Compound	Space group	Method	Result
Sr3Cu2Ag4	C2/m	r²SCAN	energy above the convex hull 46 meV atom⁻¹; atomisation energy per atom 2.92 eV atom⁻¹; N(E$_{F}$) 0.35 per eV per atom; γ$_{band}$ 7.47 mJ/(mol K²); theoretical density 6.02 g/cm3
Sc8PtAg2	C2/m	r²SCAN	energy above the convex hull 29 meV atom⁻¹; atomisation energy per atom 4.33 eV atom⁻¹; N(E$_{F}$) 0.45 per eV per atom; γ$_{band}$ 11.6 mJ/(mol K²); theoretical density 5.35 g/cm3; heat of formation with spin-orbit effects included -0.365 eV atom⁻¹
Zn$_{2}$CeBaSi$_{2}$	P-3m1	r²SCAN	energy above the convex hull 0.0 meV atom⁻¹; atomisation energy per atom 3.62 eV atom⁻¹; N(E$_{F}$) 0.64 per eV per atom; γ$_{band}$ 9.00 mJ/(mol K²); theoretical density 5.33 g/cm3
AlRe$_{2}$	I4/mmm	r²SCAN	energy above the convex hull 0.0 meV atom⁻¹; atomisation energy per atom 6.53 eV atom⁻¹; N(E$_{F}$) 0.46 per eV per atom; γ$_{band}$ 3.24 mJ/(mol K²); theoretical density 15.57 g/cm3; heat of formation with spin-orbit effects included -0.268 eV atom⁻¹
Al$_{2}$Ba$_{3}$Si$_{4}$	C2/m	r²SCAN	energy above the convex hull 13 meV atom⁻¹; atomisation energy per atom 4.00 eV atom⁻¹; N(E$_{F}$) 0.40 per eV per atom; γ$_{band}$ 8.46 mJ/(mol K²); theoretical density 3.98 g/cm3
Bi$_{3}$Al$_{3}$Y$_{10}$	P-62m	r²SCAN	energy above the convex hull 3 meV atom⁻¹; atomisation energy per atom 4.32 eV atom⁻¹; N(E$_{F}$) 0.57 per eV per atom; γ$_{band}$ 21.4 mJ/(mol K²); theoretical density 5.83 g/cm3; heat of formation with spin-orbit effects included -0.623 eV atom⁻¹
Al$_{4}$PtRu$_{3}$	Pmmm	r²SCAN	energy above the convex hull 23 meV atom⁻¹; atomisation energy per atom 5.75 eV atom⁻¹; N(E$_{F}$) 0.49 per eV per atom; γ$_{band}$ 9.28 mJ/(mol K²); theoretical density 9.37 g/cm3; heat of formation with spin-orbit effects included -0.873 eV atom⁻¹
La2CoZnIn	P4/mmm	r²SCAN	energy above the convex hull 147 meV atom⁻¹; atomisation energy per atom 3.55 eV atom⁻¹; N(E$_{F}$) 0.66 per eV per atom; γ$_{band}$ 7.75 mJ/(mol K²); theoretical density 6.71 g/cm3
PdPt10In6	C2/m	r²SCAN	energy above the convex hull 53 meV atom⁻¹; atomisation energy per atom 4.92 eV atom⁻¹; N(E$_{F}$) 0.31 per eV per atom; γ$_{band}$ 12.6 mJ/(mol K²); theoretical density 15.47 g/cm3; heat of formation with spin-orbit effects included -0.451 eV atom⁻¹
Ba4Ag3Al	Pmm2	r²SCAN	energy above the convex hull 43 meV atom⁻¹; atomisation energy per atom 2.77 eV atom⁻¹; N(E$_{F}$) 0.66 per eV per atom; γ$_{band}$ 12.40 mJ/(mol K²); theoretical density 5.06 g/cm3
Mg$_{24}$Dy$_{5}$	I-43m	r²SCAN	energy above the convex hull 8 meV atom⁻¹; N(E$_{F}$) 0.61 per eV per atom; γ$_{band}$ 41.8 mJ/(mol K²); theoretical density 3.28 g/cm3
BiTi$_{2}$Sb$_{3}$	Fmm2	r²SCAN	energy above the convex hull 54 meV atom⁻¹; atomisation energy per atom 3.56 eV atom⁻¹; N(E$_{F}$) 0.22 per eV per atom; γ$_{band}$ 3.12 mJ/(mol K²); theoretical density 8.31 g/cm3; heat of formation with spin-orbit effects included -0.327 eV atom⁻¹
FeHf$_{2}$P$_{2}$	P6$_{3}$/mmc	r²SCAN	energy above the convex hull 137 meV atom⁻¹; atomisation energy per atom 5.85 eV atom⁻¹; N(E$_{F}$) 0.49 per eV per atom; γ$_{band}$ 5.75 mJ/(mol K²); theoretical density 10.12 g/cm3; heat of formation with spin-orbit effects included -1.021 eV atom⁻¹
Rh2InP	Pmmn	r²SCAN	energy above the convex hull 0.0 meV atom⁻¹; atomisation energy per atom 4.89 eV atom⁻¹; N(E$_{F}$) 0.28 per eV per atom; γ$_{band}$ 2.68 mJ/(mol K²); theoretical density 8.93 g/cm3
Ce4N2Te2Se	C2/m	r2SCAN+rVV10	energy above the convex hull 0.0 meV atom⁻¹; atomisation energy per atom 5.77 eV atom⁻¹; N(E$_{F}$) 0.82 per eV per atom; γ$_{band}$ 17.37 mJ/(mol K²); theoretical density 6.63 g/cm3; heat of formation with spin-orbit effects included -1.913 eV atom⁻¹
CuBSe$_{2}$	C2/m	r²SCAN	energy above the convex hull 99 meV atom⁻¹; atomisation energy per atom 3.91 eV atom⁻¹; N(E$_{F}$) 0.16 per eV per atom; γ$_{band}$ 1.52 mJ/(mol K²); theoretical density 5.20 g/cm3
CoHfGe	P-62m	r²SCAN	energy above the convex hull 57 meV atom⁻¹; atomisation energy per atom 5.56 eV atom⁻¹; N(E$_{F}$) 0.05 per eV per atom; γ$_{band}$ 0.36 mJ/(mol K²); theoretical density 11.48 g/cm3; heat of formation with spin-orbit effects included -0.575 eV atom⁻¹
Sr2Pd3GaAl4	P-4m2	r²SCAN	energy above the convex hull 68 meV atom⁻¹; atomisation energy per atom 3.98 eV atom⁻¹; N(E$_{F}$) 0.57 per eV per atom; γ$_{band}$ 13.6 mJ/(mol K²); theoretical density 5.50 g/cm3
Ru$_{2}$CaAs$_{2}$	I4/mmm	r²SCAN	energy above the convex hull 0.0 meV atom⁻¹; atomisation energy per atom 4.82 eV atom⁻¹; N(E$_{F}$) 0.27 per eV per atom; γ$_{band}$ 3.15 mJ/(mol K²); theoretical density 7.19 g/cm3
Al$_{4}$In$_{3}$Sr$_{11}$	Fm-3m	r²SCAN	energy above the convex hull 4 meV atom⁻¹; atomisation energy per atom 2.63 eV atom⁻¹; N(E$_{F}$) 0.33 per eV per atom; γ$_{band}$ 13.9 mJ/(mol K²); theoretical density 3.48 g/cm3
Sc2WMoC3	Cm	r²SCAN	energy above the convex hull 0.0 meV atom⁻¹; atomisation energy per atom 6.88 eV atom⁻¹; N(E$_{F}$) 0.29 per eV per atom; γ$_{band}$ 4.69 mJ/(mol K²); theoretical density 7.42 g/cm3; heat of formation with spin-orbit effects included -0.513 eV atom⁻¹
Cu$_{8}$Ge$_{2}$As	Immm	r²SCAN	energy above the convex hull 81 meV atom⁻¹; atomisation energy per atom 3.73 eV atom⁻¹; N(E$_{F}$) 0.25 per eV per atom; γ$_{band}$ 6.6 mJ/(mol K²); theoretical density 8.35 g/cm3
Mn$_{12}$SiP$_{3}$	P1	r²SCAN	energy above the convex hull 44 meV atom⁻¹; atomisation energy per atom 3.69 eV atom⁻¹; N(E$_{F}$) 0.61 per eV per atom; γ$_{band}$ 23.2 mJ/(mol K²); theoretical density 6.16 g/cm3
Pb$_{4}$BaCs$_{2}$	Cmcm	r²SCAN	energy above the convex hull 52 meV atom⁻¹; atomisation energy per atom 2.55 eV atom⁻¹; N(E$_{F}$) 0.26 per eV per atom; γ$_{band}$ 4.27 mJ/(mol K²); theoretical density 6.26 g/cm3; heat of formation with spin-orbit effects included -0.489 eV atom⁻¹
CuLa$_{2}$N	Cmcm	r²SCAN	energy above the convex hull 73 meV atom⁻¹; atomisation energy per atom 4.92 eV atom⁻¹; N(E$_{F}$) 0.48 per eV per atom; γ$_{band}$ 4.52 mJ/(mol K²); theoretical density 6.89 g/cm3
Sc2Mo3Ge4	Pnma	r²SCAN	energy above the convex hull 0.0 meV atom⁻¹; atomisation energy per atom 5.07 eV atom⁻¹; N(E$_{F}$) 0.34 per eV per atom; γ$_{band}$ 7.11 mJ/(mol K²); theoretical density 7.49 g/cm3
FeZrSc$_{3}$	Pnma	r²SCAN	energy above the convex hull 169 meV atom⁻¹; atomisation energy per atom 4.39 eV atom⁻¹; N(E$_{F}$) 0.75 per eV per atom; γ$_{band}$ 8.80 mJ/(mol K²); theoretical density 4.46 g/cm3
Ba2Pt3AuSn4	P-4m2	r²SCAN	energy above the convex hull 15 meV atom⁻¹; atomisation energy per atom 4.57 eV atom⁻¹; N(E$_{F}$) 0.49 per eV per atom; γ$_{band}$ 11.5 mJ/(mol K²); theoretical density 10.3 g/cm3; heat of formation with spin-orbit effects included -0.787 eV atom⁻¹
ZrAlSr$_{2}$O$_{6}$	Fm-3m	r²SCAN	energy above the convex hull 71 meV atom⁻¹; atomisation energy per atom 6.19 eV atom⁻¹; N(E$_{F}$) 0.29 per eV per atom; γ$_{band}$ 6.9 mJ/(mol K²); theoretical density 5.18 g/cm3
AlPd$_{6}$La$_{2}$	R-3m	r²SCAN	energy above the convex hull 0.0 meV atom⁻¹; atomisation energy per atom 4.90 eV atom⁻¹; N(E$_{F}$) 0.36 per eV per atom; γ$_{band}$ 7.56 mJ/(mol K²); theoretical density 9.12 g/cm3
Ba3Au4Si4	C2/m	r²SCAN	energy above the convex hull 55 meV atom⁻¹; atomisation energy per atom 4.08 eV atom⁻¹; N(E$_{F}$) 0.49 per eV per atom; γ$_{band}$ 12.8 mJ/(mol K²); theoretical density 8.12 g/cm3; heat of formation with spin-orbit effects included -0.600 eV atom⁻¹
Sn$_{2}$AuCu	P-3m1	r²SCAN	energy above the convex hull 0.0 meV atom⁻¹; atomisation energy per atom 3.54 eV atom⁻¹; N(E$_{F}$) 0.32 per eV per atom; γ$_{band}$ 3.00 mJ/(mol K²); theoretical density 10 g/cm3; heat of formation with spin-orbit effects included -0.086 eV atom⁻¹